With r²SCAN, we obtain for rhombohedral V<sub>6</sub>Zn (space group R-3) a bulk modulus B<sub>0</sub> of 139 GPa.